First-principles data

Crystal; Space group; Theory; Result
cubic Al2NV3; P4132; r2SCAN; "unscreened plasma energy of free electrons 1.44 eV; lowest plasmon 18.47 eV; sunlight absorbed by an opaque piece 44 %; daylight through a 10 nm film 26 %; mean interband ε2 from 800 to 2500 nm 45"
tetragonal EuIrOsSi2; I-4m2; r2SCAN; "unscreened plasma energy of free electrons 3.74 eV; least unscreened plasma energy over polarisations 3.33 eV; lowest plasmon 17.08 eV; sunlight absorbed by an opaque piece 51 %; daylight through a 10 nm film 34 %; width of hyperbolic range 0.00 eV"